Mg5Zr in P4/mmm by DFT-r2SCAN => reflectivity at 450 nm 79 %, reflectivity at 550 nm 80 %, reflectivity at 633 nm 78 %, reflectivity at 650 nm 78 %
Ga2CuSrSi in Imm2, No. 44 by DFT-r2SCAN => reflectivity at 450 nm 56 %, reflectivity at 550 nm 52 %, reflectivity at 633 nm 46 %, reflectivity at 650 nm 46 %
BiPtBa in P-6m2, No. 187 by r²SCAN+rVV10 => reflectivity at 450 nm 31 %, reflectivity at 550 nm 45 %, reflectivity at 633 nm 50 %, reflectivity at 650 nm 53 %
CaPdZn4 in F-43m by DFT-r2SCAN => reflectivity at 450 nm 58 %, reflectivity at 550 nm 68 %, reflectivity at 633 nm 68 %, reflectivity at 650 nm 68 %
Sc2Ru5SiB2 in P4/mbm by DFT-r2SCAN => reflectivity at 450 nm 42 %, reflectivity at 550 nm 39 %, reflectivity at 633 nm 44 %, reflectivity at 650 nm 43 %
Sr5CaAg2 in Immm by DFT-r2SCAN => reflectivity at 450 nm 61 %, reflectivity at 550 nm 65 %, reflectivity at 633 nm 67 %, reflectivity at 650 nm 68 %
Sc6Sb3TeSe2 in C2/m by DFT-r2SCAN => reflectivity at 450 nm 37 %, reflectivity at 550 nm 34 %, reflectivity at 633 nm 34 %, reflectivity at 650 nm 34 %
MgAg2Ga3 in Pmc21 by DFT-r2SCAN => reflectivity at 450 nm 79 %, reflectivity at 550 nm 76 %, reflectivity at 633 nm 77 %, reflectivity at 650 nm 78 %
CuPdSrBa in R3m, No. 160 by r²SCAN+rVV10 => reflectivity at 450 nm 39 %, reflectivity at 550 nm 43 %, reflectivity at 633 nm 43 %, reflectivity at 650 nm 45 %
Co2ZrHf in Fm-3m, No. 225 by DFT-r2SCAN => reflectivity at 450 nm 50 %, reflectivity at 550 nm 44 %, reflectivity at 633 nm 44 %, reflectivity at 650 nm 44 %
Ir7Hf in Fm-3m, No. 225 by DFT-r2SCAN => reflectivity at 450 nm 60 %, reflectivity at 550 nm 69 %, reflectivity at 633 nm 69 %, reflectivity at 650 nm 69 %
Zr6C2ON3 in C2/m, No. 12 by DFT-r2SCAN => reflectivity at 450 nm 33 %, reflectivity at 550 nm 73 %, reflectivity at 633 nm 80 %, reflectivity at 650 nm 80 %
Ni2LaGe in Pmma, No. 51 by DFT-r2SCAN => reflectivity at 450 nm 46 %, reflectivity at 550 nm 50 %, reflectivity at 633 nm 52 %, reflectivity at 650 nm 52 %
IrLaAsO in P4/nmm, No. 129 by DFT-r2SCAN => reflectivity at 450 nm 38 %, reflectivity at 550 nm 39 %, reflectivity at 633 nm 31 %, reflectivity at 650 nm 30 %
Pt2Cu3Au3 in Immm by DFT-r2SCAN => reflectivity at 450 nm 57 %, reflectivity at 550 nm 64 %, reflectivity at 633 nm 66 %, reflectivity at 650 nm 67 %
Ga3Ni2Mg3 in Cmcm, No. 63 by DFT-r2SCAN => reflectivity at 450 nm 53 %, reflectivity at 550 nm 60 %, reflectivity at 633 nm 67 %, reflectivity at 650 nm 68 %